DFT results

Formula; Symmetry; System; Method; Remark; Result
ordered InSe0.5S0.5; No. 31; (110) face, 7.6 Å film; HSE12; -; calculated smallest direct gap 1.665 eV
PbBi8Sb4As3; R3m; -; r2SCAN+rVV10; -; formation energy 0.01 eV/atom
CaSiP2; No. 122; (101) face, top layer half a plane of P, then Ca; r²SCAN; -; surface relaxation Δz of the outer P atoms (relative to the slab center, outward positive) 0.18 Å
monoclinic ZrO2; P21/c; Ca on Zr's site next to interstitial H; r²SCAN; "the host may rearrange around Ca_Zr–H_i(+1); the host may rearrange around Ca_Zr(0)"; pair binding energy for (Ca_Zr-H_i)^{+} formed from Ca_Zr^{0} + H_i^{+} (isolated defects minus complex) 0.43 eV
intermetallic LaAuSn; No. 186; +1% biaxial strain in the (0001) plane; r2SCAN+D3(BJ); -; "strain energy E_s 2.285 meV/atom; half-trace of the in-plane stress tensor (compression negative) 1.385 GPa"
amorphous Zr46Hf31Ta23 oxide; -; -; r2SCAN+rVV10; a learned potential made the glass; "Cahill-Watson-Pohl minimum thermal conductivity at room temperature 0.94 W m-1 K-1; high-temperature minimum thermal conductivity (Cahill model) 1.1 W m-1 K-1; longitudinal acoustic velocity 4.99 km/s; transverse sound velocity 2.61 km/s"
AgZnGaS3 (silver zinc gallium sulfide); No. 8; Mg_Ga, in the growth that favours it most; r2SCAN with HSE06 band edges; further charges may be stable; formation energy for E_F in the middle of the band gap -0.02 eV
Cu5Sc5O13 (copper scandium oxide); No. 1; -; PBEsol+U; -; ε_s 30.4
CoRh3As4 (cobalt rhodium arsenide); No. 6; -; r²SCAN; -; "EFG tensor eigenvalue V_zz for Co 2.33 ×10²¹ V/m²; asymmetry parameter of the electric field gradient at Co 0.63; Co quadrupolar coupling constant C_Q (absolute value) 23.7 MHz; highest pure quadrupole resonance frequency of cobalt 4.86 MHz"
Mo3HfS7Te; No. 156; -; HSE06+D3(BJ); -; bulk modulus B_0 67 GPa
Li3Cu2HP4O14; No. 2; -; r2SCAN+U; -; "mean Li Bader volume 3.2 Å³; mean Cu Bader volume 10.9 Å³; mean H Bader volume 1.0 Å³; mean P Bader volume 2.8 Å³; mean O Bader volume 15.8 Å³"
Gd2GeO5; Pnma; at 600 K; r²SCAN; -; "cubic-to-harmonic force ratio in percent at classical thermal displacements 21; percentage contribution of four-phonon processes to the scattering of heat-carrying phonons 7; off-diagonal contribution to lattice thermal conductivity in percent 19"
Sr7Mn4O12; P21/c; -; r2SCAN+U; -; bulk modulus B_0 89 GPa
bixbyite In2O3; No. 206; -; r2SCANh; -; ε_s 10.2
Cs3Li2NpBr9; P-3m1; -; r2SCAN+rVV10; -; atomic volume 33.2 Å^3/atom
Bi2FeF8 (bismuth iron fluoride); No. 12; -; r2SCAN+U+rVV10; -; average electron effective mass 0.79 m_e
La2FeGe4 (lanthanum iron germanide); No. 38; -; r²SCAN; -; net magnetic moment μ 0.00 μB per atom
BaCa2MgSi2O8; P-3; Mg 2p3/2 core level; HSE; -; binding energy relative to the valence band maximum 47.01 eV
Cd3SnSeTe3; No. 123; -; r²SCAN; -; atomic volume 27.9 Å^3/atom
Ca5TiN4F2; No. 38; -; HSE; -; "optical dielectric constant 4.25; refraction index 2.06; birefringence magnitude 0.083; optical reflectivity at photon energies below E_g 0.120; α_e 23.2 Å³ per formula unit"
ZnPbGeO4; No. 26; -; GGA-PBEsol; without LO-TO splitting; highest-frequency Γ mode without LO–TO splitting 542 cm⁻¹
YI3 (yttrium iodide); No. 148; isolated sheet, 2 layers; HSE06+D3; -; cleavage energy E_cl 0.12 J/m2
MgZrN2 (magnesium zirconium nitride); No. 166; temperature: 300; r²SCAN; -; "LTC in the direction of easiest heat flow at room temperature from the phonon Boltzmann equation at the r2SCAN level 18.36 W m-1 K-1; average lattice thermal conductivity κ_L at room temperature without isotope scattering (Boltzmann transport equation, r2SCAN) 16.27 W m-1 K-1; relative weight of four-phonon processes in the scattering of heat-conducting phonons at room temperature (r2SCAN Boltzmann transport) 6.0 %; phonon mean free path at 50% cumulative lattice thermal conductivity at room temperature (BTE, r2SCAN) 32.8 nm; κ_L along a at room temperature (BTE, r2SCAN) 18.36 W m-1 K-1; lattice thermal conductivity along the b axis at room temperature (BTE, r2SCAN) 18.36 W m-1 K-1"
ordered Cs0.5Rb1.5TlBr3; No. 12; -; r2SCAN+rVV10; -; "calculated minimum direct band gap 4.01 eV; calculated SOC-corrected band gap 3.74 eV"
Mg2Ni5GeB2; P4/mbm; -; r²SCAN; -; "Ge quadrupolar coupling constant C_Q (absolute value) 30.7 MHz; highest pure quadrupole resonance frequency of germanium 5.12 MHz; EFG tensor eigenvalue V_zz for B -0.49 ×10²¹ V/m²; asymmetry parameter of the electric field gradient at B 0.45; B quadrupolar coupling constant C_Q (absolute value) 0.479 MHz; highest pure quadrupole resonance frequency of boron 0.247 MHz"
SnGe5; P3m1; at 4.5 GPa; GGA-PBEsol; -; wavenumber of the lowest-lying optical phonon at the Brillouin zone centre (negative if imaginary) 39.16 cm⁻¹
Ti6Al2O (titanium aluminum oxide); No. 164; on the lattice of Ti6In2O; GGA-PBEsol; -; wavenumber of the lowest-lying optical phonon at the Brillouin zone centre (negative if imaginary) 77.38 cm⁻¹
Sr4Pd3Pt; Pmm2; -; r²SCAN; -; "ε_2^inter(3 eV) 8.9; ε_2^inter(5 eV) 4.6"
intermetallic CrCo2Rh; No. 119; -; r²SCAN; -; atomic volume 12.2 Å^3/atom
KMnZnAs2 (potassium manganese zinc arsenide); No. 119; (001) face; r²SCAN; -; surface formation energy 0.31 J/m2
intermetallic Pd4PtIn5; No. 123; -; r²SCAN; -; "ε_2^inter(3 eV) 9.4; ε_2^inter(5 eV) 7.2"
Al7As5Sb2; No. 160; at 6 GPa; HSE; -; ΔV/V_0 -7.229 %